compound & space group & functional & result \\
\hline
WCuAl$_4$ & P4/mmm & r2SCAN+SOC & unit cell volume 102.3 Å³; number of atoms in the cell 6 \\
La3Al2Ga2 & Immm & SG4 & unit cell volume 364.2 Å³; number of formula units Z 2 \\
BaSr2Mn2O6(SeO3) & P21 & r2SCAN meta-GGA & unit cell volume (Z = 2) 425.4 Å³; volume per atom 14.18 Å³ \\
BiNbS2 & P-6m2 & rev-vdW-DF2 & unit cell volume 87.12 Å³; number of formula units Z 1 \\
In$_6$As$_5$N & P31m & DFT (PBEsol) & unit cell volume (12 atoms) 306.3 Å³ \\
In$_3$AlO$_6$ & Cmc2$_1$ & HSE06 hybrid DFT & unit cell volume 477.5 Å³; number of formula units Z 4 \\
Cs2Se & P63/mmc & PBE+D3 & unit cell volume 264.3 Å³; number of formula units Z 2; volume per atom 44.04 Å³ \\
RbNa$_3$Li$_{12}$Si$_4$O$_{16}$ & I4/m & r2SCAN meta-GGA & unit cell volume 738.7 Å³; number of formula units Z 2; volume per atom 10.26 Å³ \\
La$_2$CdAs$_4$ & P$\bar{4}$m2 & PET-MAD-S 1.6 (machine-learned potential) & unit cell volume (7 atoms) 176.8 Å³ \\
TiReS$_4$ & P$\bar{6}$m2 & DFT-LDA & unit cell volume 102.8 Å³; number of formula units Z 1; volume per atom 17.13 Å³ \\
SnSiO$_4$ & I4$_1$md & MACE-MPA-0+D3(BJ) (machine-learned potential) & unit cell volume 243.2 Å³; number of atoms in the cell 24; volume per atom 10.13 Å³ \\
vacancy-ordered double perovskite rubidium hexaiodopalladate & - & WC & unit cell volume (Z = 4) 1341 Å³ \\